Calculated properties

Co2WGa [P4/mmm, No. 123] by r2SCAN + SOC -> orbital contribution to the Co magnetic moment with spins oriented along the c axis 0.074 μB, orbital contribution to the Co magnetic moment with spins oriented along the a axis 0.078 μB
Fe2MoSi [P4/mmm, No. 123] by r2SCAN + SOC -> orbital contribution to the Fe magnetic moment with spins oriented along the c axis 0.048 μB
BaV2F8 [C2/m, No. 12] by r2SCAN + SOC -> μ_orb of V (spins ∥ b) -0.044 μB
TlGdTe2 [R-3m, No. 166] by r2SCAN + SOC -> orbital contribution to the Gd magnetic moment with spins oriented along the a axis 0.022 μB
CoNi2AuN [P4/mmm, No. 123] by r2SCAN + SOC -> orbital contribution to the Co magnetic moment with spins oriented along the c axis 0.073 μB, orbital contribution to the Ni magnetic moment with spins oriented along the c axis 0.047 μB, orbital contribution to the N magnetic moment with spins oriented along the c axis -0.002 μB, orbital contribution to the Ni magnetic moment with spins oriented along the a axis 0.027 μB
MnPt3Te8 [R-3m] by r2SCAN + SOC -> orbital contribution to the Mn magnetic moment with spins oriented along the c axis 0.037 μB, orbital contribution to the Mn magnetic moment with spins oriented along the a axis 0.039 μB
Sc2Co3Ni [R-3m] by r2SCAN + SOC -> orbital contribution to the Sc magnetic moment with spins oriented along the c axis -0.004 μB, orbital contribution to the Co magnetic moment with spins oriented along the c axis 0.061 μB, orbital contribution to the Co magnetic moment with spins oriented along the a axis 0.058 μB
SrWMnP2 [I-4m2, No. 119] by r2SCAN + SOC -> orbital contribution to the Mn magnetic moment with spins oriented along the c axis 0.080 μB, orbital contribution to the P magnetic moment with spins oriented along the c axis 0.006 μB
V4FeGaC2 [P-6m2, No. 187] by r2SCAN + SOC -> orbital contribution to the Fe magnetic moment with spins oriented along the a axis 0.065 μB
Fe2NiAu [P4/mmm, No. 123] by r2SCAN + SOC -> orbital contribution to the Au magnetic moment with spins oriented along the c axis 0.052 μB, orbital contribution to the Au magnetic moment with spins oriented along the a axis 0.055 μB
NbCrGe [Pnma, No. 62] by r2SCAN + SOC -> orbital contribution to the Nb magnetic moment with spins oriented along the c axis -0.007 μB, orbital contribution to the Nb magnetic moment with spins oriented along the a axis -0.004 μB